First-principles data

IrCu5Al6 (Immm, orthorhombic), 193Ir Mössbauer spectroscopy by r2SCAN meta-GGA → iridium isomer shift referenced to metallic iridium -0.14 mm/s
IrInGe (P4/nmm), 193Ir Mössbauer spectrum by r2SCAN meta-GGA → iridium isomer shift referenced to metallic iridium 0.55 mm/s
Ca2IrZn6 (P-3m1, trigonal), 193Ir Mössbauer spectroscopy by r2SCAN meta-GGA → iridium isomer shift referenced to metallic iridium 0.14 mm/s
Ba2PtIrO6 (C2/m), 193Ir Mössbauer spectrum by r2SCAN meta-GGA → iridium isomer shift referenced to metallic iridium 0.21 mm/s
Zr3IrZn2 (P-3m1, trigonal), 193Ir Mössbauer spectroscopy by r2SCAN meta-GGA → iridium isomer shift referenced to metallic iridium 1.75 mm/s
Hf4IrPd3 (Pm), 193Ir Mössbauer spectrum by r2SCAN meta-GGA → iridium isomer shift referenced to metallic iridium 2.24 mm/s
Ti2NiIrCu2Ga2 (P-4m2, tetragonal), 193Ir Mössbauer spectroscopy by r2SCAN meta-GGA → iridium isomer shift referenced to metallic iridium 1.04 mm/s
IrPdZnAl (P4mm, tetragonal), 193Ir Mössbauer spectroscopy by r2SCAN meta-GGA → iridium isomer shift referenced to metallic iridium -0.79 mm/s
Hf2Co2Ir2ZnAl (P-4m2, tetragonal), 193Ir Mössbauer spectroscopy by r2SCAN meta-GGA → iridium isomer shift referenced to metallic iridium 1.07 mm/s
BaNiIrZn (R3m, rhombohedral), 193Ir Mössbauer spectroscopy by r2SCAN meta-GGA → iridium isomer shift referenced to metallic iridium 0.86 mm/s
LiTaIr2 (Fm-3m), 193Ir Mössbauer spectrum by r2SCAN meta-GGA → iridium isomer shift referenced to metallic iridium 0.96 mm/s, quadrupolar splitting for Ir 0.00 mm/s
Nb2VIr (Ama2), 193Ir Mössbauer spectrum by r2SCAN meta-GGA → iridium isomer shift referenced to metallic iridium 1.87 mm/s
Ti2MoIr (P4/mmm), 193Ir Mössbauer spectrum by r2SCAN meta-GGA → iridium isomer shift referenced to metallic iridium 1.48 mm/s
CaZrNbIr2 (I-4m2, tetragonal), 193Ir Mössbauer spectroscopy by r2SCAN meta-GGA → iridium isomer shift referenced to metallic iridium 2.84 mm/s
BaIr4As12 (Im-3), 193Ir Mössbauer spectrum by r2SCAN meta-GGA → iridium isomer shift referenced to metallic iridium -0.35 mm/s
IrS4 (P21/c, monoclinic), 193Ir Mössbauer spectroscopy by r2SCAN+rVV10 → iridium isomer shift referenced to metallic iridium -0.35 mm/s
ScIrSb (Pnma), 193Ir Mössbauer spectrum by r2SCAN meta-GGA → iridium isomer shift referenced to metallic iridium 0.16 mm/s
SrNi2IrGa4 (R-3m, rhombohedral), 193Ir Mössbauer spectroscopy by r2SCAN meta-GGA → iridium isomer shift referenced to metallic iridium -0.53 mm/s
Ba2IrO3 (Immm, orthorhombic), 193Ir Mössbauer spectroscopy by r2SCAN meta-GGA → iridium isomer shift referenced to metallic iridium -0.49 mm/s
AuIrSe2 (R-3m, rhombohedral), 193Ir Mössbauer spectroscopy by r2SCAN meta-GGA → iridium isomer shift referenced to metallic iridium -0.58 mm/s
SrCoIrAs2 (I-4m2, tetragonal), 193Ir Mössbauer spectroscopy by r2SCAN meta-GGA → iridium isomer shift referenced to metallic iridium -0.37 mm/s
BaIr2Zn (R-3m, rhombohedral), 193Ir Mössbauer spectroscopy by r2SCAN meta-GGA → iridium isomer shift referenced to metallic iridium 1.12 mm/s